With hybrid DFT (HSE06), we obtain for Na5LiO2Se (P4/mmm) a computed minimum direct band gap of 2.36 eV and a computed fundamental gap including spin–orbit effects of 2.23 eV.